Computed values

With DFT (r2SCAN), we obtain for LaHfPd$_2$ (space group P4/mmm) a permittivity at 633 nm (ε1) of -3.2 and a permittivity at 633 nm (ε2) of 13.

With PET-OMat-S (machine-learned potential), we obtain for Ti$_4$Co$_2$Al$_5$Ga (space group I4/mmm) a shear modulus (Hill average) of 79.86 GPa, a Young's modulus (Hill average) of 197.3 GPa, a highest zone-centre vibration of the computed cell of 357.9 cm⁻¹, an energy of mixing from Ti2CoAl3 and Ti2CoGa3 in the P4/mmm structure of -21.19 meV/atom, a Poisson's ratio (Hill average) of 0.235 and a longitudinal speed of sound in a polycrystal of 6.880 km/s.

Calculations on CoSi (space group Immm) (applied [010]–[001] shear of +2.25%) with DFT (LDA) yield a density of states within about 0.2 eV of the Fermi level of 0.554 states/eV per atom and a mean Fermi velocity of 3.062 10⁵ m/s.

With DFT (r2SCAN), we obtain for Ni$_5$AgZn$_6$ (space group Cmmm) an interband ε2 (3 eV) of 8.1 and an interband ε2 (5 eV) of 6.1.

Calculations on Ag$_2$AlGeS$_4$ (space group I$\bar{4}$) with DFT (r2SCAN) yield an electrons per atom (filled shells, Ag 4d) of 9.8, a band centre from the valence band top (filled shells, Ag 4d) of -4.08 eV, an electrons per atom (filled shells, Al 3p) of 1.6, an electrons per atom (filled shells, Ge 4s) of 1.6, a band centre from the valence band top (filled shells, Ge 4s) of -8.46 eV and an electrons per atom (filled shells, Ge 4p) of 1.9.

Calculations on Mg$_4$Zn$_2$S$_4$TeSe (space group Cm) with DFT (r2SCAN) yield a mean electronic relative permittivity of 4.665 and a long-wavelength refractive index (mean over directions) of 2.160.

With r²SCAN+rVV10, we obtain for MnAu2(CN)8·8H2O (space group P-1) an elastic constant (C24) of 2.4 GPa, an elastic constant (C25) of -1.4 GPa, an elastic constant (C26) of 1.8 GPa, an elastic constant (C34) of 0.0 GPa, an elastic constant (C35) of 13.2 GPa and an elastic constant (C36) of -0.7 GPa.

With DFT (r2SCAN), we obtain for Hf$_6$Tl$_4$B$_3$ (space group P$\bar{3}$m1) a bulk modulus of 101 GPa.

With DFT (r2SCAN), we obtain for Ag$_{15}$P$_4$S$_{16}$Cl$_3$ (space group I$\bar{4}$3d) an energy above hull of 3 meV/atom, a cohesive energy of 3.16 eV/atom and a density of 4.73 g/cm³.

Calculations on C$_{13}$H$_{16}$O$_3$ (space group P2$_1$) with r²SCAN+rVV10 yield an energy of formation of -0.26 eV/atom.

With r²SCAN with HSE06 band edges, we obtain for the ZrO$_2$/largely disordered Nb$_3$La interface (remark: a learned potential made the glass; doubtful) a hole barrier of 4.262 eV.

Calculations on the (110) surface plane of Ge$_2$SbTe$_4$ (space group C2/m) (t$_{film}$ = 7.8 Å) with hybrid DFT (HSE06) yield a work function of 4.89 eV.

With r²SCAN with HSE06 band edges, we obtain for the point defect N$_\text{S}$ in GeSiS$_4$ (space group I$\bar{4}$) a zero phonon line (electron capture at charge 0) of 2.39 eV, a relaxation energy (electron capture at charge 0) of 0.66 eV, a mean phonon energy (electron capture at charge 0) of 52 meV, a lower bound on the Huang Rhys factor (electron capture at charge 0) of 12.8, a classical barrier to nonradiative capture (electron capture at charge 0) of 1.13 eV and an emission peak if radiative (electron capture at charge 0) of 1.73 eV.

With r²SCAN+rVV10, we obtain for W(110) on PbWO4(101) (scheelite structure) (remark: this method failed a lab check: a work of adhesion's change between two substrates) a work of separation of 0.950 J/m², a work of adhesion (at most twice the metal's surface energy) of 0.952 J/m² and a contact angle of 139 degrees.

With DFT (r2SCAN), we obtain for W$_5$S$_8$ (space group C2/m) a density of states within about 0.4 eV of the Fermi level of 0.476 states/eV per atom.

Calculations on RuCuAl3 (space group I4mm) (+2.25% shear strain between [110] and [001]) with DFT (r2SCAN) yield a mean distance to the nearest neighbour of 2.536 Å, a shortest distance from Ru to its first shell of neighbours of 2.525 Å and a longest distance from Ru to its first shell of neighbours of 3.123 Å.

Calculations on Ra$_2$AgIO$_6$ (space group Fm$\bar{3}$m) with r²SCAN shifted to the HSE06 gap yield a refractive index at long wavelengths of 2.06, an electronic permittivity of 4.25, a refractive index at 589 nm of 2.16, an onset of direct absorption at 1 per μm of 2.38 eV, a calculated onset above band gap of 0.56 eV and an onset of direct absorption at 10 per μm of 3.70 eV.

Measurements on PtTe2 (P-3m1) find a formation enthalpy of -14 kcal/mol (298 K). With DFT (r2SCAN), we obtain for PtTe2 (space group Pnma) (remark: doubtful: it includes the strain energy of another functional's geometry) an energy of formation of -0.37 eV/atom.

Calculations on Y$_2$RuGeSi (space group C2/m) with DFT (r2SCAN) yield a volume of 20.3 Å³/atom.

With r²SCAN+rVV10, we obtain for TaS$_2$ (space group R$\bar{3}$m) a colour CIELAB (L*) of 72, a colour CIELAB (a*) of -4, a colour CIELAB (b*) of 27 and a colour CIELAB (C*) of 27.

Calculations on ErNi₂Si₂ (space group I4/mmm, tetragonal) with DFT (r2SCAN) yield a shear modulus of 77.3 GPa, a Young's modulus of 198 GPa, a Poisson ratio of 0.28, a density of 7.80 g/cm³, a hydrostatic bulk modulus of 151 GPa and a universal anisotropy index of 0.18.

Calculations on YNbRh2Bi2 (space group Pmn21) (at 600 K) with DFT (r2SCAN) yield a median free path (heat carriers) of 29 nm, a median speed (heat carriers) of 2.1 km/s and a median lifetime (heat carriers) of 12 ps.

Calculations on Pb$_2$GaSbS$_5$ (space group Cmc2$_1$) with DFT (r2SCAN) yield a field gradient Vzz (Ga) of -3.55 ×10²¹ V/m², a field gradient's asymmetry (Ga) of 0.13, a quadrupole coupling size (Ga) of 14.7 MHz, a highest NQR line (Ga) of 7.36 MHz, a field gradient Vzz (Sb) of -16.6 ×10²¹ V/m² and a field gradient's asymmetry (Sb) of 0.08.

With DFT (r2SCAN), we obtain for Cs$_4$PuF$_7$ (space group C2/m) an energy of formation of -3.26 eV/atom.